Computed values

Q: What does r2SCAN+rVV10 give for AgTe₃ (silver telluride) (Im3̄m, #229)?
A: The volume-normalized absorption cross section of a small nanosphere in water (400–700 nm) is 37 μm²/μm³ and the volume-normalized absorption cross section of a small nanosphere in water (700–1350 nm) is 1.3 μm²/μm³.

Task: estimate the r2SCAN meta-GGA result for Ca2Pt7CuP3 (I-4m2).
Answer: volume-normalized absorption cross section of a small nanosphere in water (400–700 nm) 19 μm²/μm³ and volume-normalized absorption cross section of a small nanosphere in water (700–1350 nm) 4.5 μm²/μm³

Q: What does r2SCAN meta-GGA give for intermetallic Ag₂Au₈Bi (C2/m, #12)?
A: The volume-normalized absorption cross section of a small nanosphere in water (400–700 nm) is 22 μm²/μm³ and the volume-normalized absorption cross section of a small nanosphere in water (700–1350 nm) is 2.9 μm²/μm³.

Q: What does r2SCAN meta-GGA give for La2Pd3GaSi4 (P-4m2)?
A: The volume-normalized absorption cross section of a small nanosphere in water (400–700 nm) is 16 μm²/μm³ and the volume-normalized absorption cross section of a small nanosphere in water (700–1350 nm) is 6.9 μm²/μm³.

Task: estimate the r2SCAN meta-GGA result for CaPd2Pt3 (P6/mmm).
Answer: volume-normalized absorption cross section of a small nanosphere in water (400–700 nm) 17 μm²/μm³ and volume-normalized absorption cross section of a small nanosphere in water (700–1350 nm) 3.7 μm²/μm³

Q: What does r2SCAN meta-GGA give for intermetallic CePd₂Al₂ (P4/nmm, #129)?
A: The volume-normalized absorption cross section of a small nanosphere in water (400–700 nm) is 31 μm²/μm³ and the volume-normalized absorption cross section of a small nanosphere in water (700–1350 nm) is 5.1 μm²/μm³.

Q: What does r2SCAN meta-GGA give for intermetallic Cr₂CoNi₉ (P4/mmm, #123)?
A: The volume-normalized absorption cross section of a small nanosphere in water (400–700 nm) is 12 μm²/μm³ and the volume-normalized absorption cross section of a small nanosphere in water (700–1350 nm) is 3.1 μm²/μm³.

Task: estimate the r2SCAN meta-GGA result for Ca₄ZnTa₃N₈ (calcium zinc tantalum nitride) (R3̄m, #166).
Answer: volume-normalized absorption cross section of a small nanosphere in water (400–700 nm) 6.2 μm²/μm³ and volume-normalized absorption cross section of a small nanosphere in water (700–1350 nm) 13 μm²/μm³

Task: estimate the r2SCAN meta-GGA result for intermetallic Ca₂Au₃Ga₄ (Cmce, #64).
Answer: volume-normalized absorption cross section of a small nanosphere in water (400–700 nm) 19 μm²/μm³ and volume-normalized absorption cross section of a small nanosphere in water (700–1350 nm) 3.3 μm²/μm³

Q: What does r2SCAN meta-GGA give for ordered RhSn₀.₂₅Ge₀.₇₅ (Pm, #6)?
A: The volume-normalized absorption cross section of a small nanosphere in water (400–700 nm) is 14 μm²/μm³ and the volume-normalized absorption cross section of a small nanosphere in water (700–1350 nm) is 4.9 μm²/μm³.

Q: What does r2SCAN meta-GGA give for Sc4GeAs2P (P2/m)?
A: The volume-normalized absorption cross section of a small nanosphere in water (400–700 nm) is 14 μm²/μm³ and the volume-normalized absorption cross section of a small nanosphere in water (700–1350 nm) is 9.1 μm²/μm³.

Task: estimate the r2SCAN+rVV10 result for Ta₂PtSe₄S₂ (C2/m, #12).
Answer: volume-normalized absorption cross section of a small nanosphere in water (400–700 nm) 7.7 μm²/μm³ and volume-normalized absorption cross section of a small nanosphere in water (700–1350 nm) 5.2 μm²/μm³

Task: estimate the r2SCAN meta-GGA result for Ti3CrRh2 (P4/mmm).
Answer: volume-normalized absorption cross section of a small nanosphere in water (400–700 nm) 10 μm²/μm³ and volume-normalized absorption cross section of a small nanosphere in water (700–1350 nm) 4.3 μm²/μm³

Task: estimate the r2SCAN meta-GGA result for Y₂Ir₃CuSi₄ (yttrium iridium copper silicide) (P4̄m2, #115).
Answer: volume-normalized absorption cross section of a small nanosphere in water (400–700 nm) 26 μm²/μm³ and volume-normalized absorption cross section of a small nanosphere in water (700–1350 nm) 4.7 μm²/μm³

Q: What does r2SCAN meta-GGA give for Hf2PdPt3 (Pmc21)?
A: The volume-normalized absorption cross section of a small nanosphere in water (400–700 nm) is 12 μm²/μm³ and the volume-normalized absorption cross section of a small nanosphere in water (700–1350 nm) is 3.6 μm²/μm³.

Q: What does r2SCAN meta-GGA give for SrFeCoSi2 (I-4m2)?
A: The volume-normalized absorption cross section of a small nanosphere in water (400–700 nm) is 17 μm²/μm³ and the volume-normalized absorption cross section of a small nanosphere in water (700–1350 nm) is 6.3 μm²/μm³.